Calculated properties

AgNbS3 in Cmcm by HSE06+SOC -> undoped Seebeck coefficient (300 K) 76 μV/K, undoped Seebeck coefficient (600 K) 54 μV/K, undoped Seebeck coefficient (900 K) 49 μV/K
film of NbGa3(001) on Ga2Se3(010) by r2SCAN+rVV10 (remark: this method failed a lab check: work of separation) -> work of separation 1.10 J/m²
Ga2AlN2P in P3m1 by hybrid DFT (HSE06) -> calculated band gap 0.00 eV
film of KCl(110) on AgInSe2(101) by r2SCAN+rVV10 -> work of separation 0.294 J/m², shortest distance across 2.55 Å, interface dipole -0.924 eV
α-BaZn2As2, Li-on-Zn substitution, 4c site (0.1, 0.25, 0.05), most favorable growth conditions for this defect by r2SCAN with HSE06 band edges -> formation energy with Fermi level at valence band top (charge 0) 0.04 eV, formation energy with Fermi level at valence band top (charge -1) 0.05 eV
Sr3V2WO9 in P4/mmm by DFT (r2SCAN) -> density 6.44 g/cm³, energy above competing phases 26 meV/atom, cohesive energy 6.15 eV/atom, states at Fermi level 0.32 per eV per atom
Hf2Be17 in P6_3/mmc by DFT (r2SCAN) -> electrons per atom (filled shells, Hf 5d) 2.9, band centre from the Fermi level (filled shells, Hf 5d) -2.37 eV
La4Ag3Sb8 in I-42m by r2SCAN+rVV10 -> electrons per atom (filled shells, Sb 5s) 1.6, band centre from the Fermi level (filled shells, Sb 5s) -9.03 eV, electrons per atom (filled shells, Sb 5p) 3.5, band centre from the Fermi level (filled shells, Sb 5p) -2.30 eV
auricupride (AuCu3), Ca-on-Au substitution, 1 out of 8 by DFT-PBEsol -> substitution energy 1.03 eV
AlYO3 in R-3 by WC (remark: doubtful) -> mean electron mass 0.63 m_e
Ga5Al3Sb4As4 in Amm2 by DFT (r2SCAN) (remark: without LO-TO splitting) -> top optical phonon 348 cm-1
ZrIr3Ge4 in Pm by DFT (r2SCAN) -> density of states within about 0.4 eV of the Fermi level 0.442 states/eV per atom
CsGdSiS4 in P2_12_12_1, 300 K by r2SCAN+rVV10 -> median speed (heat carriers along the worst direction) 1.2 km/s, median lifetime (heat carriers along the worst direction) 14 ps
Ba2ZrF8 in Pnma by hybrid DFT (HSE06) -> electronic permittivity 2.43, refractive index 1.56, birefringence 0.026, reflectance below the gap 0.048, electronic polarisability 12.5 Å³ per formula unit
BaPdO2 in Cmcm by DFT (r2SCAN) -> hole mass (along c) 1.5 m_e, hole mass (along a) 3.6 m_e, hole mass (along b) 9.1 m_e
YLuCo2C2 in Fmmm by BEEF-vdW -> calculated band gap 0.00 eV